Simulation summary

Formula & Symmetry & System & Theory & Result \\
\hline
(001) ScNbCo$_2$Bi$_2$ surface & Pmn2$_1$ & Co termination above NbBi, from the bulk band edges & r2SCAN & surface ionisation energy 3.92 eV \\
VMn$_{11}$Ga$_2$Al$_2$ & R$\bar{3}$m & - & r2SCAN & d ln M/d ln V 0.67; B 92.9 GPa \\
MgPd$_4$Sn & C2/m & - & r2SCAN & magnesium electric field gradient (V$_{zz}$) 0.77 ×10²¹ V/m²; η of the EFG at Mg 0.75; unsigned quadrupole coupling constant (QCC) of Mg 3.73 MHz; highest Mg NQR frequency 1.03 MHz; tin electric field gradient (V$_{zz}$) -1.54 ×10²¹ V/m²; η of the EFG at Sn 0.97 \\
wurtzite Ge$_{0.5}$Si$_{0.5}$ & P6$_3$mc & - & HSE06 + spin-orbit coupling & thermopower S (undoped, a direction, 600 K) -289 μV K⁻¹; thermopower S (undoped, a direction, 900 K) -246 μV K⁻¹; intrinsic Seebeck coefficient along the c axis at 600 K -163 μV K⁻¹; intrinsic Seebeck coefficient along the c axis at 900 K -117 μV K⁻¹ \\